First-principles data

WMoS₃Se in P3m1 was studied in SevenNet-l3i5+D3(BJ) (machine-learned potential), where its unit cell volume equals 107.8 Å³ and its number of formula units Z equals 1. Within PBE, hcp Sn in P63/mmc is found to have a unit cell volume (2 atoms) of 55.46 Å³ and a volume per atom of 27.73 Å³. BiTa2S7 in P21/m was studied in r2SCAN+rVV10, where its unit cell volume (Z = 2) equals 436.2 Å³ and its volume per atom equals 21.81 Å³. Within PET-MAD-S 1.6 (machine-learned potential), AgCuAl in Imm2 (remark: doubtful) is found to have a unit cell volume of 85.90 Å³ and a number of atoms in the cell of 6. Within r2SCAN, V₃Ge₂Si₄ in I4/mmm is found to have a unit cell volume (18 atoms) of 237.2 Å³. Si₂BP in I2₁2₁2₁ was studied in r2SCAN, where its unit cell volume equals 245.9 Å³ and its number of formula units Z equals 4. Within r2SCAN+U, Ca₂FeScO₆ in P2₁/c is found to have a unit cell volume (20 atoms) of 224.2 Å³. Within HSE06, D03 trimanganese silicide is found to have a unit cell volume (16 atoms) of 173.0 Å³.